TM predicts that Ta$_{4}$Nb$_{2}$Mo (space group No. 65) has a cell volume V (14 atoms) of 251.5 Å³.
DFT-PBEsol gives WVGeSi3 (space group Amm2) a cell volume V (12 atoms) of 160.5 Å³.
DFT-HSE06 gives Al$_{5}$In$_{3}$Sb$_{4}$As$_{4}$ (space group No. 8) a cell volume V of 918.6 Å³ and a number of atoms in the cell of 32.
DFT (LDA) predicts that AuInPd2 (space group Pmm2) has a cell volume V (Z = 1) of 64.18 Å³.
DFT-r2SCAN predicts that Hf$_{2}$Ni$_{2}$Zn$_{3}$ (space group No. 12) has a cell volume V of 207.7 Å³ and a number of formula units Z of 2.
DFT-r2SCAN gives YAgS$_{2}$ (space group No. 156) a cell volume V of 93.43 Å³ and a number of formula units Z of 1.
PET-OMat (a learned potential that was trained on PBE), at its own relaxed structure and not DFT's gives antiperovskite tetrairon nitride a cell volume V of 54.10 Å³ and a number of atoms in the cell of 5.
MACE-MPA-0 (machine-learned potential) gives WAlB$_{4}$ (space group No. 191) a cell volume V of 52.69 Å³ and a number of atoms in the cell of 6.
DFT-PBEsol gives CrIr$_{3}$Si$_{4}$ (space group No. 146) a cell volume V (hexagonal axes, 24 atoms) of 313.6 Å³ and a volume per atom of 13.07 Å³.
MACE-MPA-0 (machine-learned potential) gives MnCo$_{2}$In (space group No. 225) a cell volume V (Z = 4) of 218.4 Å³ and a volume per atom of 13.65 Å³.
B3LYP+SOC gives MgHgTe$_{2}$ (space group No. 115) a cell volume V (4 atoms) of 144.1 Å³.
DFT-r2SCAN gives Ca$_{5}$Pd$_{4}$Ag (space group No. 123) a cell volume V (Z = 1) of 222.1 Å³.